Ba2AgGa4Ge3 (P-4m2) by DFT-r2SCAN -> electron occupation of the 5p subshell per barium atom 5.9, normalized first moment of the occupied Ba 5p projected density of states about EF -13.95 eV, electron occupation of the 4d subshell per silver atom 9.8, normalized first moment of the occupied Ag 4d projected density of states about EF -5.13 eV, electron occupation of the 4s subshell per gallium atom 1.3, normalized first moment of the occupied Ga 4s projected density of states about EF -6.29 eV
Ba2Cu2CoO2S2 (I4/mmm) by DFT-r2SCAN -> lattice vibrational free energy at 50 K 34 meV/atom, lattice vibrational free energy at 100 K 30 meV/atom, lattice vibrational free energy at 200 K 11 meV/atom, lattice vibrational free energy at 298 K -19 meV/atom, lattice vibrational free energy at 600 K -152 meV/atom, lattice vibrational free energy at 1000 K -388 meV/atom